Crystal	Symmetry	System	Theory	Remark	Result
ScZr3Sn	P-1	-	r2SCAN	-	formation energy -0.3 eV per atom
Sr2PdIn7	P-4m2	-	r2SCAN	-	width of hyperbolic range 0.00 eV; mean interband ε2 from 800 to 2500 nm 29
Cs2HgPu3O12	C2/m	-	r2SCAN	-	nearest neighbours (Pu–O) 1.79 Å; nearest neighbours (Hg–O) 2.25 Å; nearest neighbours (Cs–O) 3.12 Å
Ba2MgAu	Amm2	-	r2SCAN	-	formation energy -0.4 eV per atom
Ba2AuHfSe5	Cmc21	-	r²SCAN+rVV10	-	field gradient Vzz (Hf) -9.99 ×10²¹ V/m²; quadrupole coupling size (Hf) 814 MHz; highest NQR line (Hf) 174 MHz
Ba2TiSnO6	Fm-3m	substitutional fluorine on the oxygen site	HSE06	further charges may be stable	transition level above valence band (+1/0) 3.72 eV; transition level below conduction band (+1/0) 0.76 eV; transition level above valence band (0/-1) 4.25 eV; transition level below conduction band (0/-1) 0.23 eV
cubic PbS(100)/cubic MgO(100) interface	-	-	r²SCAN+rVV10	-	work of separation 0.507 J/m²; shortest distance across 2.97 Å; interface dipole -0.195 eV
Rb2K3US6	C2/m	-	r²SCAN+rVV10	-	magnetisation 0.032 T; spin polarisation at Fermi level -99 %
CaTaO2N	Pmc21	-	r2SCAN	-	mean static permittivity 64.7; mean polar phonon 77 meV; mean phonon 43 meV
Zr3Ni3PdAs4	Pm	-	r2SCAN	-	volume 17 Å³ per atom
ordered SnSe0.5S1.5	Pm	-	HSE06 with spin–orbit coupling	-	undoped conductivity over relaxation time (best conducting, 900 K) 0.00049 ×10¹⁸ per Ω m s; undoped conductivity over relaxation time (second, 900 K) 0.00031 ×10¹⁸ per Ω m s; undoped conductivity over relaxation time (third, 900 K) 0.00011 ×10¹⁸ per Ω m s
TlTaOBr2Cl2	C2	-	r²SCAN+rVV10	-	energy above hull 0.0 meV/atom; cohesive energy 4.40 eV/atom; density 5.94 g/cm³; formation energy with spin-orbit coupling -1.644 eV/atom
Zn2GeO4	R-3	-	r2SCAN	-	elastic constant (C11) 158 GPa; elastic constant (C12) 108 GPa; elastic constant (C13) 87.9 GPa; elastic constant (C33) 225 GPa; elastic constant (C44) 24.5 GPa; elastic constant (C14) 0.5 GPa
Ba3Ti2S7	I4/mmm	(1 1 0) surface plane, terminated by a half-occupied layer of S, with Ba3Ti2S3 beneath, from the bulk band edges	r2SCAN	-	surface ionization energy 5.5 eV
In4Sn3O12	P1	substitutional chlorine on the oxygen site, Wyckoff site 1a, x = 0.48, y = 0.63, z = 0.17	r²SCAN with HSE06 band edges	further charges may be stable	transition level above valence band (+1/0) 2.74 eV; transition level below conduction band (+1/0) 0.01 eV
CaPt3O6	Cmmm	-	r²SCAN shifted to the HSE06 gap	-	calculated onset above band gap 0.28 eV; onset of direct absorption at 10 per μm 1.62 eV; direct absorption at 589 nm 4.7 per μm; efficiency of an ideal solar cell 0.5 μm thick by direct absorption 25.5 %